1. Ga2In6S7Se (P1, No. 1): r²SCAN+rVV10 formation energy from the elements -0.69 eV per atom
2. kesterite Ag2SnTe4Zn: rev-vdW-DF2 (remark: doubtful: it includes the strain energy of another functional's geometry) formation energy from the elements -0.16 eV per atom
3. KCaZnF6 (Imma): DFT (r2SCAN) formation energy from the elements -2.96 eV per atom
4. Y3ZnGa12 (P4/mmm): DFT (r2SCAN) formation energy from the elements -0.36 eV per atom
5. MnO12P3SrTi (Cc, No. 9): r²SCAN+U formation energy from the elements -2.77 eV per atom
6. Ga3PtRu2Sc3 (P-62m, No. 189): DFT (r2SCAN) formation energy from the elements -0.76 eV per atom
7. TaPt3 (P21/m): HSE06+D3 formation energy from the elements -0.89 eV per atom
8. At5Tl (Cm, No. 8): r²SCAN+rVV10 formation energy from the elements -0.14 eV per atom
9. Mo3SSe5 (Cm, No. 8): HSE06+D3(BJ) (remark: doubtful: it includes the strain energy of another functional's geometry) formation energy from the elements -0.79 eV per atom
10. CS3Sc8Se3 (R-3m, No. 166): DFT (r2SCAN) formation energy from the elements -1.71 eV per atom
11. YAuSnTe3 (P21/m): r²SCAN+rVV10 formation energy from the elements -0.74 eV per atom
12. YInOTe2 (P4/nmm): MACE-MPA-0 (machine-learned potential) formation energy from the elements -1.63 eV per atom
13. Au12Ba (I4/mmm, No. 139): DFT (r2SCAN) formation energy from the elements -0.22 eV per atom
14. Ag2SiTe4 (I-42m, No. 121): r²SCAN+rVV10 formation energy from the elements 0.02 eV per atom
15. Ba4OZn (Cmcm, No. 63): DFT (r2SCAN) formation energy from the elements -0.96 eV per atom
16. InGa2P3 (Cc): SCAN+rVV10 formation energy from the elements -0.39 eV per atom